## Ba2CaSi2O6 (R-3m)
HSE results
theoretical band gap E<sub>g</sub>: 4.5 eV